Ca1 Hf2 O6 Sr1 in Imm2 by mTASK (remark: doubtful) -> hole effective mass mh* harmonically averaged over directions 2.072 m₀
SrN2 in I4/mmm by HSE -> largest unsigned sphere-projected magnetic moment among nitrogen sites 0.29 μB
YRh2Al10 in Cmcm by r²SCAN -> mean imaginary part of the interband dielectric function from 800 to 2500 nm 48
Cu3Ga2Al in P4/mmm by HSE -> theoretical electronic band gap 0.00 eV
Ag1 I6 Mn2 in P3̄1m by r2SCAN+U+rVV10 -> net magnetization 1.00 μ_B/atom
Ba1 Cu1 Ga3 in Cmcm by r²SCAN -> shear modulus μ 31.1 GPa, Young's modulus 79.3 GPa, Poisson coefficient 0.28, theoretical density 6.41 g cm⁻³, modulus of hydrostatic compression 58.9 GPa, Ranganathan–Ostoja-Starzewski anisotropy index 1.5
Be4 Cd1 Te5 in I4̄m2 by LDA -> hole effective mass mh* harmonically averaged over directions 0.307 m₀
Cu1 Fr2 I6 Mo1 in Fm3̄m by BEEF-vdW (remark: not the ground state) -> wavenumber of the lowest-lying optical phonon at the Brillouin zone centre (negative if imaginary) -49.82 cm⁻¹
Ge1 Si1 Ti2 Y2 in Imma by MACE-MPA-0 (machine-learned potential) -> polycrystalline transverse sound velocity 3.275 km/s, Debye temperature from elastic wave velocities 394.2 K
Cl6 Cs1 Pu1 Sn1 in C2 by HSE -> theoretical direct gap Eg^dir 3.47 eV
Au1 Cs1 Cu1 Te4 V1 in Pna2₁ by r2SCAN+rVV10 -> bulk modulus B0 22 GPa
ordered Ba₀.₈₇₅Ca₀.₁₂₅ in Fm3̄m by r²SCAN -> Ca-site Vzz 0.13 ×10²¹ V/m², electric field gradient asymmetry η at the calcium nucleus 0.00, absolute value of the nuclear quadrupole coupling constant of calcium 0.124 MHz, highest nuclear quadrupole resonance frequency of calcium 0.026 MHz
Li1 O12 P4 Rh1 in C2/c by r²SCAN -> mean atomic volume 11.6 Å3/atom
Y9Mg4Ir in P63/mmc by r²SCAN -> average partial charge on magnesium by Bader partitioning -0.85 e, average partial charge on iridium by Bader partitioning -3.29 e
Au1 La4 Rh3 in Pmm2 by r²SCAN -> real dielectric function ε1(633 nm) 1.8, imaginary part of the relative permittivity at 633 nm 24
Bi2 Ni1 Pd1 Sr1 in P2₁/m by r2SCAN+rVV10 -> theoretical density 9.46 g cm⁻³, cohesive energy of the solid 3.75 eV per atom, density of states at the Fermi level 0.46 per eV per atom
As3 Ga4 In1 N2 in R3m by r²SCAN -> wavenumber of the lowest-lying optical phonon at the Brillouin zone centre (negative if imaginary) 36.96 cm⁻¹
Sn(PO4)F in Pnma by r²SCAN -> u_rms(O) along a at 298 K 0.120 Å, rms displacement u_rms of O along [010] at T = 298 K 0.111 Å, r.m.s. amplitude of thermal vibration of O along the c-axis at T = 298 K 0.095 Å, u_rms(F) along a at 298 K 0.073 Å, rms displacement u_rms of F along [010] at T = 298 K 0.136 Å, r.m.s. amplitude of thermal vibration of F along the c-axis at T = 298 K 0.104 Å
Br8 Cd1 Mn3 in R3̄m by r2SCAN+U+rVV10 -> one-dimensional rms displacement of Cd atoms at 298 K 0.144 Å, one-dimensional rms displacement of Mn atoms at 298 K 0.139 Å, one-dimensional rms displacement of Br atoms at 298 K 0.133 Å
C1 Si3 in P3̄m1, uniaxial [112̄0] strain of +3% by MEAM (force field) -> E_strain 7.845 meV atom⁻¹, uniaxial stress (tension positive) 5.601 GPa
Ag3 Mg2 Zn4 in C2/m by r²SCAN -> imaginary part of the interband dielectric function at 3 eV 7.7, imaginary part of the interband dielectric function at 5 eV 2.0
ordered Cs₁.₅Rb₀.₅Te in P4̄m2, neutral vacancy on the Cs sublattice (site 2 of 3), supercell size: 24 atoms, reference: pure elements by r²SCAN -> E_form 2.82 eV
ZnAl2SnP4 in I-42m, on the lattice of ZnAl2SnAs4 by PET-OMAD-S (machine-learned potential) -> wavenumber of the lowest-lying optical phonon at the Brillouin zone centre (negative if imaginary) 95.01 cm⁻¹
Ba4Zn3GeF16 in P1 by r²SCAN -> net magnetization 0.00 μ_B/atom